Calculations on zinc manganese iron oxide (Zn3MnFe8O16) in P-4m2 with r2SCAN+U yield an ab-plane hole mass of 2.0 m_0.